crystal & space group & theory & result & measured \\
\hline
NaInO2 & R-3m & HSEsol & calculated band gap 3.6 eV & band gap 3.9 eV (powder) \\
pseudobrookite Fe2TiO5 & - & HSE06 & calculated band gap 3.6 eV & band gap 2.2 eV \\
Cd15SnTe16 & I-43m & r2SCAN+rVV10 & magnetic moment per atom 0.0 μB/atom & - \\
ZrRu3B2 & P6/mmm & r²SCAN & elastic shear modulus 120 GPa; Young's modulus 313 GPa; Poisson's coefficient ν 0.30; density 9.16 g/cc; bulk modulus under hydrostatic loading 267 GPa & - \\